Calculated properties

We ran HSE06 on rhombohedral BeZn4SSe4 [R3m] and found that its volume of the conventional unit cell (hexagonal axes, Z = 3) is 638.5 Å³. We ran PBEsol on ZrMo2N3 [R32] and found that its volume of the conventional unit cell (hexagonal axes, 36 atoms) is 373.5 Å³. When ZrAl [P4/mmm] is calculated with revTPSS, the volume of the conventional unit cell (2 atoms) is 37.87 Å³. We ran r2SCAN on orthorhombic hafnium digermanide [Cmcm] and found that its volume of the conventional unit cell (Z = 4) is 212.5 Å³.